{"compound": "ordered CdAs₀.₅P₁.₅", "space_group": "C2, monoclinic", "method": "PBEsol", "V/N [Å^3/atom]": 22.4}
{"compound": "Cd3S2Se", "space_group": "Immm", "method": "r²SCAN", "V/N [Å^3/atom]": 21.2}
{"compound": "Li₂CuAgH₄", "space_group": "I4̄2m, tetragonal", "method": "HSE06", "V/N [Å^3/atom]": 9.5}
{"compound": "SrLaCrSnO₆", "space_group": "Pc, monoclinic", "method": "r2SCAN+U", "V/N [Å^3/atom]": 12.6}
{"compound": "Fe₂Pt₂PdNi₃", "space_group": "C2/m, monoclinic", "method": "PBEsol", "V/N [Å^3/atom]": 12.6}
{"compound": "Cs₂HfBr₅I", "space_group": "I4mm, tetragonal", "system": "uniaxially strained by +1% along [110]", "method": "PBEsol", "V/N [Å^3/atom]": 36.6}
{"compound": "Ba6Sr5Mg", "space_group": "Immm", "method": "r²SCAN", "V/N [Å^3/atom]": 58.1}
{"compound": "RaSc(BO3)F2", "space_group": "P-62c", "method": "r²SCAN", "V/N [Å^3/atom]": 13.7}